compound & space group & system & method & remark & result & measured \\
\hline
orthorhombic Ga3 La1 Y1 & Cmcm & - & r2SCAN meta-GGA & - & density of states at the Fermi energy 0.39 per eV per atom & - \\
tetragonal Cu1 K1 Na4 O2 Te1 & P4/mmm & - & r2SCAN meta-GGA & - & average atomic basin volume of potassium from Bader analysis 18.4 Å³; average atomic basin volume of sodium from Bader analysis 10.9 Å³; average atomic basin volume of copper from Bader analysis 34.1 Å³; average atomic basin volume of oxygen from Bader analysis 20.5 Å³; average atomic basin volume of tellurium from Bader analysis 57.7 Å³ & - \\
orthorhombic Cu3 Si1 & Pmmm & - & r2SCAN meta-GGA & - & real part of the dielectric function at 633 nm -12; imaginary relative permittivity (2nk) at 633 nm 15 & - \\
tetragonal Ga1 Pt2 Sb1 Ti2 & I-42d & free carriers (electrons) & r2SCAN + SOC & The undoped crystal's own electrons and holes change the coefficient by 10 μV/K or more up to 10¹⁹ per cm³ at 900 K, and the second set's often at heavier doping and lower temperature too. Those values hang on the gap, and on giving electrons and holes the same relaxation time. HSE06 gives these bands a gap of 1.34 eV & Seebeck coefficient at room temperature and a carrier concentration of 1e+18 cm⁻³ -542 μV/K; Seebeck coefficient at room temperature and a carrier concentration of 1e+19 cm⁻³ -348 μV/K; Seebeck coefficient at room temperature and a carrier concentration of 1e+20 cm⁻³ -175 μV/K; Seebeck coefficient at room temperature and a carrier concentration of 1e+21 cm⁻³ -56 μV/K & - \\
trigonal Al2 C1 S1 & P-3m1 & - & r2SCAN+rVV10 & - & modulus of rigidity (G) 37 GPa; elastic modulus 91 GPa & - \\
amorphous Nb$_{0.59}$Ti$_{0.18}$Ba$_{0.13}$Si$_{0.1}$O$_{2.17}$ & - & - & r2SCAN+rVV10 & a learned potential made the glass & density 4.31 g/cm^3 & - \\
tetragonal Gd1 O1 Sb1 Zn1 & P4/nmm & - & r2SCAN meta-GGA & - & Gd 5d electron count per atom (filled states) 1.4; normalized first moment of the occupied Gd 5d projected density of states about the VBM -4.90 eV; Gd 4f electron count per atom (filled states) 7.1; normalized first moment of the occupied Gd 4f projected density of states about the VBM -5.69 eV; Zn 3d electron count per atom (filled states) 10; normalized first moment of the occupied Zn 3d projected density of states about the VBM -7.96 eV & - \\
triclinic Fe1 Mo3 S4 & P-1 & - & r2SCAN meta-GGA & - & bulk modulus B$_0$ 95 GPa & - \\
orthorhombic Ga1 K1 O2 & Pbca & - & r2SCAN meta-GGA & - & energy above the ground-state hull 0.0 meV/atom; cohesive energy 4.39 eV per atom; density 3.89 g/cm^3 & density = 3.78 g/cm³ \\
tetragonal H5 La2 & I4$_1$/amd & - & r2SCAN meta-GGA & - & EFG tensor eigenvalue V$_{zz}$ for La 3.35 ×10²¹ V/m²; La quadrupolar asymmetry parameter η$_Q$ 0.49; La NQCC (absolute value) 16.7 MHz; highest La NQR frequency 3.48 MHz & - \\
C49-TiSi$_2$(010)/Si$_{0.5}$Ge$_{0.5}$(001) interface with B substituted for Ge or Si & - & 2D concentration of 1.62×10¹⁴ atoms per cm² & HSE06 hybrid DFT & another sort of site lies lower; the Fermi level reaches a band edge; an idealized interface; the same calculation in r2SCAN failed its lab check & Schottky barrier height for electrons, φ$_{Bn}$ 1.03 eV; p-type Schottky barrier height -0.10 eV & - \\
orthorhombic Mo8 Ta1 V3 & Cmmm & - & r2SCAN meta-GGA & - & intraband plasma frequency 6.22 eV; √⟨v_F²⟩ 6.35 ×10⁵ m/s; interconnect figure of merit ρλ 9.06 ×10⁻¹⁶ Ω m²; smallest intraband plasma frequency 5.10 eV; Drude plasma energy (maximum over directions) 6.93 eV; ρλ product along the best axis 7.61 ×10⁻¹⁶ Ω m² & - \\
RbYCu2Sb2 & P-3m1 & - & HSE06 hybrid DFT & - & calculated band gap including spin-orbit coupling 0.00 eV & - \\
tetragonal Ru5 Ta4 Zn1 & P4/mmm & - & r2SCAN meta-GGA & - & EFG tensor eigenvalue V$_{zz}$ for Zn -2.03 ×10²¹ V/m²; Zn quadrupolar asymmetry parameter η$_Q$ 0.00; Zn NQCC (absolute value) 5.99 MHz; highest Zn NQR frequency 1.80 MHz & - \\
MnPt3Zn & C2/c & - & r2SCAN meta-GGA & - & density of states at the Fermi energy 0.46 per eV per atom & - \\
tetragonal Cd3 O5 Si1 & P4/nmm & F$_{\mathrm{O}}$ center, 2c lattice site at (0.25, 0.25, 0.89) in reduced coordinates & HSE06 hybrid DFT & further charges may be stable & ε(0/+) − E$_v$ 2.50 eV; E$_c$ − ε(0/+) 0.02 eV & - \\
monoclinic Fe4 Ir1 Rh1 & C2/m & - & r2SCAN meta-GGA & - & Fe 3d electron count per atom (filled states) 6.6; centroid of the occupied Fe 3d PDOS (E$_F$ = 0) -3.21 eV; Rh 4d electron count per atom (filled states) 8.4; centroid of the occupied Rh 4d PDOS (E$_F$ = 0) -3.14 eV; Ir 5d electron count per atom (filled states) 8.1; centroid of the occupied Ir 5d PDOS (E$_F$ = 0) -3.35 eV & - \\
MnRh2Al3 & P4/mmm & - & r2SCAN meta-GGA & - & lowest zone-center optical phonon frequency (negative if imaginary) 118.3 1/cm & - \\
cubic Al1 Ir1 Li1 Zr1 & F-43m & - & SevenNet-l3i5 (machine-learned potential) & - & elastic stiffness constant C$_{11}$ 125.4 GPa; elastic stiffness constant C$_{12}$ 136.1 GPa; elastic stiffness constant C$_{44}$ 71.07 GPa & - \\
orthorhombic O1 Sc4 & Cmce & (110) facet, outermost layer O, subsurface 2 Sc & r2SCAN meta-GGA & - & vacuum work function 3.39 eV & - \\
trigonal Br6 K1 Re1 Tl1 & P-31c & - & r2SCAN+rVV10 shifted to the HSE06 gap & - & refractive index in the long-wavelength limit 2.03; ion-clamped dielectric constant 4.12; n at 589 nm 2.16; long-wavelength refractive-index anisotropy 0.008; double refraction for 589 nm light 0.014; threshold energy for direct absorption of 1 per micrometer 2.74 eV & - \\
Ibam V6Si5(010) on R-3c Al2O3(01-12) & - & - & r2SCAN+rVV10 & this method failed a lab check: work of separation & interfacial work of separation 1.35 J/m^2 & - \\
Ta4MoSSe9 & R3m & neutral S-on-Se antisite (site 2 of 9), 45-atom cell, from the pure elements & DFT-LDA & doubtful: it includes the strain energy of another functional's geometry & E$_{form}$ -0.76 eV & - \\
monoclinic Al1 Br1 Po1 & P2$_1$/c & - & HSE06 hybrid DFT & - & calculated electronic band gap of a single layer 3.37 eV & - \\
KNaFeCl4 & P21 & - & r2SCAN+U+rVV10 shifted to the HSE06 gap & - & threshold energy for direct absorption of 1 per micrometer 4.08 eV; calculated absorption threshold measured from the band-gap energy 0.31 eV; threshold energy for direct absorption of 10 per micrometer 5.49 eV; direct optical absorption coefficient α at λ = 589 nm 0.00 per μm; ideal solar cell efficiency for a 0.5 μm thick absorber with direct absorption only 0.0 % & - \\
hexagonal Co1 Ge1 Ti1 & P-62m & external pressure of 2.5 GPa & PBEsol+DMFT & - & largest screened d-shell local moment in the paramagnetic phase 0.277 Bohr magnetons; largest instantaneous d-shell magnetic moment 1.615 Bohr magnetons; quasiparticle mass enhancement factor m*/m$_b$ 1.401 & - \\
trigonal Cs2 O18 Ta6 Ti1 & P-3m1 & - & r2SCAN meta-GGA & - & energy above the ground-state hull 0.0 meV/atom; cohesive energy 6.97 eV per atom; density 6.91 g/cm^3; formation energy per atom including spin-orbit coupling -3.081 eV per atom & density = 6.93 g/cm³ (powder) \\
orthorhombic As1 Mg2 Ni4 P3 & Amm2 & [100], [001] shear strain component = +1.8% & MACE-MPA-0 (machine-learned potential) & - & lowest zone-center optical phonon frequency (negative if imaginary) 36.89 1/cm & - \\
Nb3Se2S4 & P3m1 & - & HSE06 hybrid DFT & - & maximum absolute site-projected moment within Nb spheres 0.58 Bohr magnetons & - \\
rhombohedral Bi1 Lu1 O3 & R3c & free carriers (electrons) & r2SCAN + SOC & - & Seebeck coefficient at 900 K and a carrier concentration of 1e+18 cm⁻³ -711 μV/K; Seebeck coefficient at 900 K and a carrier concentration of 1e+19 cm⁻³ -512 μV/K; Seebeck coefficient at 900 K and a carrier concentration of 1e+20 cm⁻³ -316 μV/K; Seebeck coefficient at 900 K and a carrier concentration of 1e+21 cm⁻³ -135 μV/K & - \\
orthorhombic As2 Co3 Ge1 & Pnma & - & r2SCAN meta-GGA & - & density 8.52 g/cm^3; energy relative to the most stable decomposition products 1 meV/atom; cohesive energy 4.15 eV per atom; N(E$_F$) 0.31 per eV per atom & - \\
monoclinic Gd2 O7 Si2 & P2$_1$/c & 600 K & r2SCAN meta-GGA & - & median mean free path (MFP) of heat-conducting phonons 10 nm; median speed of heat-carrying phonons 2.8 km s⁻¹; median τ$_{ph}$ (heat carriers) 3.4 ps & - \\